DFT results

r2SCAN + SOC gives electrons in In4AsP3 (#38) a highest power factor over relaxation time (with a coefficient of at least 100 microvolt per K, 900 K) of 4.8 ×10¹⁰ W/(m K² s).
HSE06 + SOC gives holes in BaLiP (#194) a highest power factor over relaxation time (with a coefficient of at least 100 microvolt per K, 300 K) of 6.0 ×10¹⁰ W/(m K² s).
r2SCAN + SOC predicts that electrons in PtSeO3 (#11) has a highest power factor over relaxation time (300 K) of 12 ×10¹⁰ W/(m K² s), a highest power factor over relaxation time (600 K) of 29 ×10¹⁰ W/(m K² s) and a highest power factor over relaxation time (900 K) of 43 ×10¹⁰ W/(m K² s).
r2SCAN + SOC gives electrons in HfAuGa (P-6m2) (remark: The undoped crystal's own electrons and holes change the coefficient by 10 μV/K or more up to 10²¹ per cm³ at 300 K, up to 10²¹ at 600 K and up to 10²¹ at 900 K, and the second set's often at heavier doping and lower temperature too. Those values hang on the overlap, and on giving electrons and holes the same relaxation time. HSE06 gives these bands no gap) a highest power factor over relaxation time (300 K) of 2.9 ×10¹⁰ W/(m K² s), a highest power factor over relaxation time (600 K) of 5.3 ×10¹⁰ W/(m K² s) and a highest power factor over relaxation time (900 K) of 5.1 ×10¹⁰ W/(m K² s).